First-principles data

| Formula | Symmetry | Case | Method | Result |
|---|---|---|---|---|
| orthorhombic Cu2In | Cmcm | - | WC | density of states within about 0.2 eV of the Fermi level 0.275 states/eV per atom |
| tetragonal BaCu2Bi2 | P4/nmm | - | r2SCAN+rVV10 | mean Bader basin volume (Ba) 27.1 Å³; mean Bader basin volume (Cu) 17.7 Å³; mean Bader basin volume (Bi) 31.7 Å³ |
| CaZnCoF6 | P-31c | - | r2SCAN+U and HSE06 | strongest infrared line 351 cm-1; strongest infrared line's intensity 1088 km/mol; total infrared intensity 2124 km/mol; highest polar longitudinal frequency 504 cm-1 |
| CaMgRu2Ge2 | P4mm | - | r2SCAN meta-GGA | field gradient Vzz (Ca) -2.09 ×10²¹ V/m²; field gradient's asymmetry (Ca) 0.00; quadrupole coupling size (Ca) 2.06 MHz; highest NQR line (Ca) 0.441 MHz; field gradient Vzz (Mg) -0.95 ×10²¹ V/m²; field gradient's asymmetry (Mg) 0.00 |
| AuS | C2/m | - | r2SCAN+rVV10 | energy above hull 0.0 meV/atom; cohesive energy 3.53 eV/atom; density 8.82 g/cm³; formation energy with spin-orbit coupling -0.091 eV/atom |
| triclinic YZr4O9 | P1 | (203) surface plane, top layer ZrO, then O, from the bulk band edges | HSE06 hybrid DFT | surface ionization energy 2.82 eV |
| monoclinic PdP2 | C2/c | evaluated at temperature T = 600 K | r2SCAN meta-GGA | lattice thermal conductivity (a) 16 W/(m K); lattice thermal conductivity (b) 21 W/(m K); lattice thermal conductivity (c) 22 W/(m K) |
| tetragonal Sc2RuFe | P4/mmm | - | DFT (PBEsol) | magnetic moment 0.31 μB per atom |
| monoclinic K2CeSi6O15 | C2/c | - | r2SCAN meta-GGA | field gradient Vzz (K) 1.18 ×10²¹ V/m²; field gradient's asymmetry (K) 0.51; quadrupole coupling size (K) 1.72 MHz; highest NQR line (K) 0.897 MHz; field gradient Vzz (Ce) 8.30 ×10²¹ V/m²; field gradient's asymmetry (Ce) 0.28 |
| tetragonal LaPtIn5 | P4/mmm | - | r2SCAN meta-GGA | bulk modulus 71 GPa |
| orthorhombic MgNb2O6 | Pbcn | interstitial Nb | DD-RSH-CAM | transition level above valence band (+5/+4) 3.41 eV; transition level below conduction band (+5/+4) 3.12 eV; transition level above valence band (+3/+2) 3.95 eV; transition level below conduction band (+3/+2) 2.58 eV |
| tetragonal RhPdCu | P4/nmm | - | r2SCAN meta-GGA | field gradient Vzz (Rh) -1.72 ×10²¹ V/m²; field gradient's asymmetry (Rh) 0.00; field gradient Vzz (Pd) -1.26 ×10²¹ V/m²; field gradient's asymmetry (Pd) 0.00; quadrupole coupling size (Pd) 20.1 MHz; highest NQR line (Pd) 6.03 MHz |